Q: What does hybrid DFT (HSE06) give for a vacant S site (Va$_\text{S}$) in BaPd$_{2}$S$_{4}$ (space group No. 11) (atomic position 2e: 0.8, 0.25, 0.51)?
A: The transition level ε(+/0) measured from the VBM is 0.41 eV and the transition level ε(+/0) measured down from the CBM is 1.37 eV.

Task: estimate the r2SCAN with HSE06 band edges result for Nd at the Sr position (Nd$_\text{Sr}$) in SrNiF$_{6}$ (space group No. 166) (remark: further charges may be stable; 4f levels left out).
Answer: transition level ε(+/0) measured from the VBM 2.29 eV and transition level ε(+/0) measured down from the CBM 1.64 eV

Task: estimate the hybrid DFT (HSE06) result for a vacant Zn site (Va$_\text{Zn}$) in ZnAl$_{10}$O$_{16}$ (space group No. 160).
Answer: transition level ε(-/2-) measured from the VBM 1.83 eV and transition level ε(-/2-) measured down from the CBM 4.58 eV

Task: estimate the PBE0 result for Lu on Hf's site next to Sr on Hf's site in monoclinic HfO2 (space group P21/c) (remark: the host may rearrange around Lu_Hf–Sr_Hf(-1)).
Answer: transition level ε(-/3-) measured from the VBM 2.06 eV

Task: estimate the DD-RSH-CAM result for Al on As's site in Ca3Al2As4 (space group C2/c) (site 8f at 0.11 0.33 0.48).
Answer: transition level ε(-/2-) measured from the VBM 1.26 eV and transition level ε(-/2-) measured down from the CBM 0.60 eV

Q: What does hybrid DFT (HSE06) give for Si at the Ga position (Si$_\text{Ga}$) in Ag$_{2}$CdZn$_{3}$Ga$_{2}$S$_{8}$ (space group No. 1) (1a position with (x, y, z) = (0.98, 0.99, 0.51))?
A: The transition level ε(+/0) measured from the VBM is 2.63 eV and the transition level ε(+/0) measured down from the CBM is 0.04 eV.

Q: What does r2SCAN with HSE06 band edges give for a N-on-Al antisite defect (N$_\text{Al}$) in InAl$_{7}$N$_{8}$ (space group No. 8) (on the 4b lattice site at 0.34, 0.25, 0.18) (remark: further charges may be stable)?
A: The transition level ε(2+/+) measured from the VBM is 1.03 eV, the transition level ε(2+/+) measured down from the CBM is 3.50 eV, the transition level ε(+/0) measured from the VBM is 1.64 eV, the transition level ε(+/0) measured down from the CBM is 2.89 eV, the transition level ε(0/-) measured from the VBM is 2.61 eV and the transition level ε(0/-) measured down from the CBM is 1.92 eV.

Task: estimate the r2SCAN+rVV10 with HSE06 band edges result for S vacancy in WMo3Se2S6 (space group P-6m2) (site 2g at 0 0 0.31).
Answer: transition level ε(0/-) measured from the VBM 0.85 eV, transition level ε(0/-) measured down from the CBM 0.32 eV, transition level ε(-/2-) measured from the VBM 1.00 eV and transition level ε(-/2-) measured down from the CBM 0.17 eV

Task: estimate the hybrid DFT (HSE06) result for interstitial Al (Al$_\text{i}$) in YAM (Y$_{4}$Al$_{2}$O$_{9}$) (space group No. 14).
Answer: transition level ε(3+/+) measured from the VBM 4.23 eV and transition level ε(3+/+) measured down from the CBM 1.81 eV

Q: What does hybrid DFT (HSE06) give for Zr at the Sc position (Zr$_\text{Sc}$) in BaSc$_{2}$Te$_{4}$ (space group No. 62) (4c site (0.08, 0.25, 0.9))?
A: The transition level ε(+/0) measured from the VBM is 0.87 eV and the transition level ε(+/0) measured down from the CBM is 0.17 eV.

Q: What does DFT (r2SCAN) give for the complex formed by Ti at the Si position and O at the C position (Ti$_\text{Si}$–O$_\text{C}$) in 4H-silicon carbide?
A: The transition level ε(2+/+) measured from the VBM is 1.36 eV, the transition level ε(+/0) measured from the VBM is 1.68 eV and the transition level ε(0/-) measured from the VBM is 2.33 eV.

Q: What does r2SCAN+rVV10 with HSE06 band edges give for Sn at the Sb position (Sn$_\text{Sb}$) in stibnite antimony trisulfide (4c site (0.35, 0.25, 0.97)) (remark: further charges may be stable)?
A: The transition level ε(+/-) measured from the VBM is 0.65 eV and the transition level ε(+/-) measured down from the CBM is 1.18 eV.

Task: estimate the DD-RSH-CAM result for interstitial Te (Te$_\text{i}$) in Ta$_{6}$O$_{13}$(TeO$_{3}$)$_{2}$ (space group No. 176) (remark: further charges may be stable).
Answer: transition level ε(-/2-) measured from the VBM 3.76 eV and transition level ε(-/2-) measured down from the CBM 1.52 eV

Q: What does DD-RSH-CAM give for Na on Sn's site in K3Na2SnP3 (space group Cmce)?
A: The transition level ε(3+/2+) measured from the VBM is 0.08 eV, the transition level ε(3+/2+) measured down from the CBM is 2.18 eV, the transition level ε(2+/+) measured from the VBM is 0.76 eV, the transition level ε(2+/+) measured down from the CBM is 1.50 eV, the transition level ε(+/-) measured from the VBM is 0.89 eV and the transition level ε(+/-) measured down from the CBM is 1.37 eV.

Task: estimate the r2SCAN with HSE06 band edges result for Be at the Al position (Be$_\text{Al}$) in strontium aluminum fluoride (SrAlF$_{5}$) (space group No. 14) (atomic position 4e: 0.3, 0.21, 0.66).
Answer: transition level ε(+/0) measured from the VBM 1.21 eV, transition level ε(+/0) measured down from the CBM 8.61 eV, transition level ε(0/-) measured from the VBM 1.85 eV and transition level ε(0/-) measured down from the CBM 7.97 eV

Q: What does DD-RSH-CAM give for Cl at the O position (Cl$_\text{O}$) in α-strontium metasilicate (space group No. 15) (Wyckoff position 8f (0.22, 0.41, 0.38))?
A: The transition level ε(+/-) measured from the VBM is 6.46 eV and the transition level ε(+/-) measured down from the CBM is 2.48 eV.